Simulation summary

manganese aluminum in Pm-3m by DFT-LDA (remark: not the ground state) => net magnetic moment per formula unit 0.00 μB